Simulation summary

r²SCAN+U predicts that Co3AsO6 [R3] has a unit cell volume (hexagonal axes) of 288.6 Å³ and a number of atoms in the cell of 30. DFT-r2SCAN gives Zr2NH2 [P-3m1] a unit cell volume (Z = 1) of 51.20 Å³. PET-OMat-S (machine-learned potential) predicts that Nb2Cr2CN [P4mm] has a unit cell volume of 69.47 Å³, a number of atoms in the cell of 6 and a volume per atom of 11.58 Å³. r²SCAN+rVV10 predicts that HgSn6 [Cmcm] has a unit cell volume (28 atoms) of 902.2 Å³. OFR2 gives ScZrIn [I4mm] a unit cell volume of 134.7 Å³ and a number of formula units Z of 2. r²SCAN+U gives Rb2FeP2O6 [C2/m] a unit cell volume of 308.2 Å³ and a number of atoms in the cell of 22. DFT-HSE06 gives LiNaPb2BrCl5 [P1] a unit cell volume of 281.3 Å³, a number of formula units Z of 1 and a volume per atom of 28.13 Å³. SevenNet-0 (machine-learned potential) predicts that Ba2WTeO8 [I-4] has a unit cell volume (24 atoms) of 425.8 Å³. DFT-r2SCAN predicts that Au4O(SO4) [P-4] has a unit cell volume (Z = 1) of 200.1 Å³ and a volume per atom of 20.01 Å³. HSE03 predicts that Ti2W2CN3 [Pmm2] has a unit cell volume (Z = 1) of 79.92 Å³. DFT-PBE gives SrNiGa3 [Cmcm] a unit cell volume of 391.2 Å³ and a number of atoms in the cell of 20. SevenNet-0 (machine-learned potential) gives NaInAs [C2/m] a unit cell volume of 333.1 Å³ and a number of atoms in the cell of 12. DFT-r2SCAN predicts that YTiN2 [P4/n] has a unit cell volume of 996.0 Å³ and a number of formula units Z of 20. rMS-RPBEl predicts that InAl3N3As [Pm] has a unit cell volume (Z = 1) of 115.0 Å³. DFT-r2SCAN predicts that Sr4CoSbO8 [Cmmm] has a unit cell volume of 394.5 Å³ and a number of atoms in the cell of 28. SevenNet-0 (machine-learned potential) gives Ni3Au8 [C2/m] a unit cell volume (Z = 2) of 359.4 Å³. DFT-r2SCAN predicts that Pd4BH3 [Pbam] has a unit cell volume (16 atoms) of 155.7 Å³. MACE-MPA-0 (machine-learned potential) gives In3Al2Sb5 [C2] a unit cell volume of 667.5 Å³ and a number of formula units Z of 2. DFT-r2SCAN predicts that In3AlGa2Sb6 [P31m] has a unit cell volume of 384.7 Å³ and a number of atoms in the cell of 12. DFT-r2SCAN gives YZn2Ge2 [P-3m1] a unit cell volume (Z = 1) of 100.6 Å³ and a volume per atom of 20.12 Å³. r²SCAN+SOC predicts that Y3C [Immm] has a unit cell volume (Z = 2) of 207.0 Å³. r²SCAN+D4 predicts that K3NaTe2O6 [P-3] has a unit cell volume of 215.4 Å³ and a number of formula units Z of 1. PET-MAD-S 1.6 (machine-learned potential) gives Rb4BiAsSb4 [Fmm2] (remark: doubtful: it relaxed to a cell whose proportions differ from the given one's by over 8%) a unit cell volume (Z = 4) of 1745 Å³. r²SCAN+rVV10 gives LaLuSe3 [Pnma] a unit cell volume of 508.2 Å³ and a number of formula units Z of 4.